Simulation summary

neodymium phosphide (NdP) in Fm-3m was studied in r2SCAN, where its unscreened plasma energy of the conduction electrons equals 1.78 eV, its lowest-energy plasmon equals 10.72 eV, its solar absorptance of an opaque sample equals 64 %, its daylight transmittance of a 10 nm film equals 45 % and its mean imaginary dielectric constant ε₂ due to interband transitions at wavelengths of 800 to 2500 nm equals 11.
Within r2SCAN, Ca2Pt2Si in Fdd2 is found to have an unscreened plasma energy of the conduction electrons of 2.81 eV, a minimum unscreened plasma energy over polarizations of 1.61 eV, a lowest-energy plasmon of 12.91 eV, a quasi-static Q_LSPR (−ε_1/ε_2) at 633 nm of 0.19, a solar absorptance of an opaque sample of 44 % and a daylight transmittance of a 10 nm film of 36 %.
Within r2SCAN, NbCoNiGa in F-43m is found to have an unscreened plasma energy of the conduction electrons of 1.54 eV, a lowest-energy plasmon of 16.31 eV, a solar absorptance of an opaque sample of 46 %, a daylight transmittance of a 10 nm film of 23 % and a mean imaginary dielectric constant ε₂ due to interband transitions at wavelengths of 800 to 2500 nm of 41.
Ca5Sn in Cmmm was studied in r2SCAN, where its unscreened plasma energy of the conduction electrons equals 2.60 eV, its lowest-energy plasmon equals 10.05 eV, its quasi-static Q_LSPR (−ε_1/ε_2) at 633 nm equals 0.30, its solar absorptance of an opaque sample equals 47 %, its daylight transmittance of a 10 nm film equals 39 % and its energy width ΔE of the hyperbolic window equals 0.00 eV.